First-principles data

zinc molybdate (P2/c) by derived from HSE06, and from the Bethe-Salpeter equation (on r²SCAN's bands, from G0W0's gap), with any spin-orbit correction -> spin-orbit-corrected transition energy of the lowest dipole-allowed exciton 3.20 eV
Heusler Co$_2$FeGa by DFT (LDA) -> local spin moment on Co 1.16 μB, local spin moment on Fe 2.63 μB
SrRhGa$_3$ (I4mm) by DFT-r2SCAN -> unit-cell edge length a 4.366 Å, lattice parameter c 10.59 Å, density 6.575 g/cm3, mean NN distance 2.635 Å, shortest interatomic distance 2.463 Å
ScSbO$_4$ (C2/m) by DFT-HSE06 -> theoretical direct gap E$_g$,dir 5.263 eV
In$_{0.375}$Al$_{0.625}$As$_{0.6875}$Sb$_{0.3125}$/AlAs$_{0.5625}$Sb$_{0.4375}$ heterostructure, (001) orientation, at the in-plane lattice constant of InP by HSE06 + SOC -> band offset CBM(AlAs$_{0.5625}$Sb$_{0.4375}$) − CBM(In$_{0.375}$Al$_{0.625}$As$_{0.6875}$Sb$_{0.3125}$) 0.051 eV, band offset VBM(In$_{0.375}$Al$_{0.625}$As$_{0.6875}$Sb$_{0.3125}$) − VBM(AlAs$_{0.5625}$Sb$_{0.4375}$) 0.171 eV, theoretical E$_g$(In$_{0.375}$Al$_{0.625}$As$_{0.6875}$Sb$_{0.3125}$) 1.331 eV, theoretical E$_g$(AlAs$_{0.5625}$Sb$_{0.4375}$) 1.553 eV
BaSr$_2$IrO$_5$ (Immm) by r²SCAN shifted to the HSE06 gap -> direct absorption edge (α = 10 μm⁻¹) 1.44 eV, maximum theoretical PV efficiency for a 0.5-micrometer-thick absorber (direct absorption only) 27.0 %
Ca2CuIrO6 (P-1) by DFT-r2SCAN -> logarithmic volume derivative of the magnetic moment 0.19, bulk modulus (K) 110 GPa
Ba$_3$V$_2$O$_8$(01$\bar{1}$2) contacted by ZrSi$_2$(010) by r²SCAN+rVV10 with HSE06 band edges (remark: this method failed a lab check: a barrier's change between two metals on one substrate) -> electron injection barrier 1.42 eV, hole injection barrier 3.92 eV
KPaUO$_6$ (Imma) by DFT-r2SCAN -> m$_h$* along b 2.0 mₑ, hole effective mass along the a axis 2.5 mₑ, m$_h$* (∥ c) 3.6 mₑ
Ba$_4$Ti$_3$O$_{10}$ (Fmm2), niobium-on-titanium substitution, site 4a at 0 0 0.49 by DFT-HSE06 (remark: further charges may be stable) -> (+/0) thermodynamic transition level above the valence band edge 3.56 eV, (+/0) thermodynamic transition level below the conduction band edge 0.28 eV
barium hexaboride (Pm$\bar{3}$m) by HSE06 + SOC -> intrinsic carrier conc. (T = 300 K) 7.8e+15 per cm³, intrinsic carrier conc. (T = 600 K) 1.1e+18 per cm³, intrinsic carrier conc. (T = 900 K) 7.7e+18 per cm³
C$_{14}$H$_{10}$N$_4$ (P2$_1$/c) by r²SCAN+rVV10 -> m$_h$* along b 5.4 mₑ, hole effective mass at 10° from the normal to the ab plane 7.0 mₑ, hole effective mass at 10° from the a axis 14 mₑ
Ru$_2$FeSi (Fm$\bar{3}$m) by DFT-PBEsol -> current-weighted MFP at room temperature 7.1 nm, current spin polarization (majority spin positive) 15 %
TlSr2YCu2O7 (P4/mmm) by DFT-r2SCAN -> B/G ratio 1.95, longitudinal speed of sound 5.69 km s⁻¹, shear wave velocity 3.14 km s⁻¹, average acoustic velocity 3.50 km s⁻¹, θ$_{Debye}$ 440 K, κ$_{min}$ 1.2 W/mK
Cu$_2$HgSiTe$_4$(110)/WSe$_2$(0001) by r²SCAN+rVV10 -> work of separation 0.212 J/m^2, shortest nearest-neighbour distance across the interface 2.47 Å, interfacial dipole 0.589 eV
LaMnSe3 (Pnma) by DFT-r2SCAN -> electric field gradient (EFG) V$_{zz}$ at lanthanum nuclei -2.44 ×10²¹ V/m², asymmetry parameter of the electric field gradient at La 0.00, modulus of the lanthanum nuclear quadrupole coupling e²Qq/h 12.2 MHz, La NQR frequency ν$_{NQR}$ (highest line) 2.61 MHz, electric field gradient (EFG) V$_{zz}$ at manganese nuclei 1.81 ×10²¹ V/m², asymmetry parameter of the electric field gradient at Mn 0.66
CoBO$_3$ (R$\bar{3}$c), fluorine-on-oxygen substitution by DFT-HSE06 -> (+/0) thermodynamic transition level above the valence band edge 1.05 eV, (+/0) thermodynamic transition level below the conduction band edge 2.22 eV
Sr4V4O11 (Pm) by r²SCAN+U, with HSE06's ε∞ -> maximum phonon frequency ω$_{max}$ at Γ (with NAC) 790 cm-1, zero-frequency birefringence 2.001
Ba$_3$Bi$_2$S$_7$ (C2/m) by r²SCAN+rVV10 -> Ba 5p orbital occupancy per atom 6.0, mean energy of the filled barium 5p states measured from the valence band edge -11.77 eV, Bi 6s orbital occupancy per atom 1.9, mean energy of the filled bismuth 6s states measured from the valence band edge -10.05 eV, Bi 6p orbital occupancy per atom 2.4, S 3p orbital occupancy per atom 4.9
Heusler Rh$_2$MnGe, (110)-oriented surface, top layer Rh$_2$MnGe, then Rh$_2$MnGe by DFT-r2SCAN -> direction-averaged surface stress (tensile positive) 3.7 N/m
FeC$_3$O$_3$Se (P$\bar{1}$) by r²SCAN+rVV10 -> formation energy relative to the convex hull 285 meV/atom, cohesive energy 5.56 eV per atom, density 2.77 g/cm3
delafossite copper indium oxide (R$\bar{3}$m), chlorine-on-oxygen substitution by r²SCAN with HSE06 band edges -> (+/0) thermodynamic transition level above the valence band edge 1.59 eV, (+/0) thermodynamic transition level below the conduction band edge 0.10 eV
Ta2MnIr2NiZn2 (P-4m2) by PBEsol+DMFT -> largest screened d-shell local moment in the paramagnetic phase 0.325 μB, largest instantaneous d-electron local moment 1.922 μB, quasiparticle mass enhancement 1.258
Cu$_3$Se$_2$ (R32), on the lattice of Pd3Se2 by DFT (LDA) -> density of electronic states g(E) within roughly 0.2 eV on either side of the Fermi level 1.008 states/eV per atom